Simulation summary

Crystal; Symmetry; Method; Result
CaZnPF; R-3m, no. 166; DFT (r2SCAN); "unit cell volume (hexagonal axes, 24 atoms) 408.5 Å³; volume per atom 17.02 Å³"
TaVN2 (tantalum vanadium nitride); P-6m2, no. 187; DFT (PBE); "unit cell volume 39.53 Å³; number of atoms in the cell 4; volume per atom 9.882 Å³"
La3RhPd intermetallic; R3, no. 146; DFT (r2SCAN); "unit cell volume (hexagonal axes) 1229 Å³; number of atoms in the cell 45"
MgYCuAs2 (magnesium yttrium copper arsenide); Cm, no. 8; r²SCAN+D3(BJ)-ATM; "unit cell volume 202.6 Å³; number of formula units Z 2"
Fe3Sn2 intermetallic; R-3m, no. 166; PET-OMat-S (machine-learned potential); "unit cell volume (hexagonal axes) 487.6 Å³; number of atoms in the cell 30; volume per atom 16.25 Å³"
chalcopyrite AGSe; -; DFT (PBE); unit cell volume (Z = 4) 412.1 Å³
RuNiCuAl3 intermetallic; Cmcm, no. 63; DFT (PBEsol); "unit cell volume (24 atoms) 309.0 Å³; volume per atom 12.87 Å³"
cubic double perovskite barium holmium tantalate; -; DFT (r2SCAN); "unit cell volume 600.8 Å³; number of atoms in the cell 40; volume per atom 15.02 Å³"